{"formula": "V2NbBaO8", "sg": "C2/m", "xc": "r2SCAN+U", "size of the Nb NMR quadrupolar coupling CQ [MHz]": 42.5, "maximum niobium nuclear quadrupole resonance (NQR) frequency [MHz]": 7.07, "V-site Vzz [×10²¹ V/m²]": 1.57, "ηQ(V)": 0.04, "size of the V NMR quadrupolar coupling CQ [MHz]": 1.98, "maximum vanadium nuclear quadrupole resonance (NQR) frequency [MHz]": 0.424}
{"formula": "Ta2Ni3Se8", "sg": "Pbam", "xc": "DFT (r2SCAN)", "stiffness matrix element C44 [GPa]": 15.8, "stiffness matrix element C55 [GPa]": 19.7, "stiffness matrix element C66 [GPa]": 30.9}
{"formula": "SnAg4Sb", "sg": "P4/mmm", "case": "+1.5% biaxial strain parallel to (110), zero out-of-plane strain", "xc": "PET-MAD-S 1.6 (machine-learned potential)", "lowest zone-centre optic mode frequency (negative when imaginary) [1/cm]": 36.61}
{"formula": "AlGaSb2", "sg": "R3m", "xc": "phonons at Γ and the response to a field (r2SCAN)", "static relative permittivity supplied to AMSET": 14.0, "effective PO phonon energy ħω_PO [meV]": 32}
{"formula": "InKSe2", "sg": "I-42d", "xc": "DFT (r2SCAN)", "volumetric mass density [g/cm³]": 3.96, "E_compound − E_competing phases [meV per atom]": 36, "E_coh per atom [eV atom⁻¹]": 3.15}
{"formula": "AlGaN2(000-1) with a CrB overlayer", "xc": "DFT (r2SCAN)", "interfacial energy [J/m^2]": 2.92}
{"formula": "Rh2Ni3Ti4", "sg": "C2/m", "xc": "DFT (r2SCAN)", "(ρλ)_max (worst transport axis) [×10⁻¹⁶ Ω m²]": 22.3, "degree of transport spin polarisation [%]": -3}
{"formula": "WNi2Ru", "sg": "P4/mmm", "xc": "DFT (r2SCAN)", "width of the hyperbolic frequency range [eV]": 0.00, "average imaginary part of the interband relative permittivity (800–2500 nm)": 61}
{"formula": "ZnZr2As", "sg": "Amm2", "xc": "DFT (r2SCAN)", "shortest Zn–As bond length [Å]": 2.54, "shortest Zr–Zn bond length [Å]": 2.72}
{"formula": "SnGaPt", "sg": "F-43m", "xc": "DFT (r2SCAN)", "absorption cross section per particle volume (C_abs/V) for a small sphere immersed in water, 400 to 700 nm [μm²/μm³]": 17, "absorption cross section per particle volume (C_abs/V) for a small sphere immersed in water, 700 to 1350 nm [μm²/μm³]": 5.6}
{"formula": "AlGeTe3", "sg": "P-31m", "xc": "DFT (r2SCAN)", "r2SCAN Eg w/o SOC [eV]": 1.39}
{"formula": "Cd2Mg3S2Te3", "sg": "R3m", "case": "+1% biaxial strain in the (0001) plane", "xc": "DFT (PBEsol)", "lowest zone-centre optic mode frequency (negative when imaginary) [1/cm]": 22.44}